Calculated properties

Within DFT-PBEsol, tetragonal Ta$_{4}$Mn (I4/m) is found to have a conventional cell volume of 162.0 Å³, a number of atoms in the cell of 10 and a volume per atom of 16.20 Å³.

Within DFT-r2SCAN, monoclinic Y$_{4}$Ga$_{2}$O (P2$_{1}$/m) is found to have a conventional cell volume (14 atoms) of 341.6 Å³.

Within CAM-B3LYP, rhombohedral ordered Mg$_{0.5}$Cd$_{0.5}$SnO$_{3}$ (R3) is found to have a conventional cell volume (hexagonal axes, 30 atoms) of 362.3 Å³.

Within DFT-PBEsol, rhombohedral ZrNbMoC₂ (#160) is found to have a conventional cell volume (hexagonal axes, 15 atoms) of 194.3 Å³.

Within DFT-r2SCAN, monoclinic AlGaSb$_{2}$O$_{8}$ (P2) is found to have a conventional cell volume of 124.0 Å³ and a number of formula units Z of 1.

hexagonal CuTe (P6$_{3}$/mmc) was studied in DFT (LDA), where its conventional cell volume equals 78.84 Å³, its number of formula units Z equals 2 and its volume per atom equals 19.71 Å³.

Within r²SCAN+rVV10, triclinic K$_{4}$Hf$_{3}$Sn$_{2}$S$_{10}$ (P$\bar{1}$) is found to have a conventional cell volume of 479.2 Å³ and a number of atoms in the cell of 19.

Within DFT-PBE, orthorhombic Nb$_{3}$CN$_{2}$ (Immm) is found to have a conventional cell volume of 131.9 Å³ and a number of formula units Z of 2.

tetragonal SrLa$_{5}$Mg$_{4}$ (P4/mmm) was studied in DFT-r2SCAN, where its conventional cell volume (10 atoms) equals 346.2 Å³.

cubic CuCo$_{5}$Se$_{8}$ (F$\bar{4}$3m) was studied in DFT-PBEsol, where its conventional cell volume (56 atoms) equals 933.5 Å³.

Within DFT-HSE06, orthorhombic ZrTi$_{2}$O (Imma) (remark: doubtful: the cells may differ in a second way, such as a distortion that only some of them made, so their differences needn't come from the stated change) is found to have a conventional cell volume (16 atoms) of 235.9 Å³ and a volume per atom of 14.74 Å³.

K2PtS2 (Immm) was studied in DFT-PBEsol, where its conventional cell volume equals 236.5 Å³ and its number of atoms in the cell equals 10.